Computed values

monoclinic Ga2O3, F_{O}-N_{O} associate by HSE06 -> metastable (+3/+2) thermodynamic transition level above the valence band edge 0.29 eV, metastable (+3/+2) thermodynamic transition level below the conduction band edge 3.89 eV
monoclinic HfO2 (P21/c), Ca on Hf's site next to Mg on Hf's site by r²SCAN (remark: Ca_Hf–Mg_Hf(-4) may not be converged) -> metastable (-3/-4) thermodynamic transition level above the valence band edge 1.22 eV